| Formula | Space group | Case | Functional | Remark | Result |
|---|---|---|---|---|---|
| Ra₂Cu₂NpSe₅ | C2/m | - | HSE | - | calculated least direct gap 1.47 eV |
| BaSn₂O₃ | C2 | 300 K | r²SCAN | - | cubic forces at classical thermal displacements percent of harmonic 19; four phonon percent of heat carrying phonons scattering 14; tunnelling percent of conductivity 13 |
| Y₃LuCo₄ | Cm | - | GGA-PBEsol | - | bulk modulus 81 GPa |
| Mg₂Ga₂Se₃S₂ | P-3m1 | - | r²SCAN+rVV10 | - | bulk modulus 42 GPa |
| EuSeO₃ | Pnma | - | r²SCAN | - | site moments (Eu) 6.76 μB |
| Hg2P3Cl | C2/c | - | r²SCAN | - | electron mass (at 15° from [101]) 0.31 m_e; electron mass (at 16° from [10−1]) 0.41 m_e; electron mass (along b) 0.45 m_e |
| BaLaNiS₃ | Cmcm | - | r²SCAN+rVV10 | - | band centre from the valence band top (filled shells, Ni 3d) -1.61 eV; electrons per atom (filled shells, S 3p) 4.9; band centre from the valence band top (filled shells, S 3p) -3.20 eV |
| Zr₃ZnGa₃Ge₂ | P-62m | - | HSE | doubtful: it includes the strain energy of another functional's geometry | formation energy -0.49 eV per atom |
| Mg₂Ag₂Zn₃ | C2/m | - | r²SCAN | - | permittivity at 633 nm (ε1) -16; permittivity at 633 nm (ε2) 17 |
| BeZnSi2As4 | I-4 | O on As's site | r²SCAN with HSE06 band edges | - | transition level above valence band (+1/-1) 0.81 eV; transition level below conduction band (+1/-1) 0.95 eV |
| YCu4Al8Si | I4/mmm | - | r²SCAN | - | interband ε2 (0.5 eV) 71; interband ε2 (0.75 eV) 45; interband ε2 (1 eV) 32; interband ε2 (1.25 eV) 19; interband ε2 (1.5 eV) 15; interband ε2 (2 eV) 16 |
| TaNb₂Sb | P4₂/mmc | - | r²SCAN | - | mean Bader charge (Ta) 0.28 e; mean Bader charge (Nb) 0.42 e; mean Bader charge (Sb) -1.11 e |
| BaAg₂SnSe₄ | I222 | - | r²SCAN and r²SCAN+rVV10 | - | electronic permittivity 7.19; ionic permittivity 5.34; refractive index 2.68; birefringence 0.309; reflectance below the gap 0.209; electronic polarisability 35.7 Å³ per formula unit |
| Ca₄NiO₆ | R-3c | F_O | r²SCAN with HSE06 band edges | further charges may be stable | zero phonon line (electron capture at charge +1) 1.55 eV |
| monoclinic HfO₂ | - | Ce_Hf | r²SCAN with HSE06 band edges | further charges may be stable | transition level above valence band (0/-1) 3.72 eV; transition level below conduction band (0/-1) 1.97 eV |
| beta-NaFeO2-type MgSiN₂ | - | - | an optimally tuned hybrid (PBE-based) | - | calculated excess of the least direct gap over the band gap, by the optimally tuned hybrid 0.46 eV; tuned share of exact exchange at short range 28.6 %; spread of the Wannier function that it's tuned on 1.31 Å² |